Calculated properties

1. RbPbCu₂F₈ (space group I4̄): HSE06 hybrid DFT largest absolute integrated magnetization in any Cu atomic sphere 0.80 μ_B
2. RbNa2SnF8 (space group P2/m): HSE06 hybrid DFT largest absolute integrated magnetization in any F atomic sphere 0.48 μ_B